Calculations on the (110) surface of ScZr2N3 [P4/nmm] with r2SCAN meta-GGA yield a work function of 2.10 eV.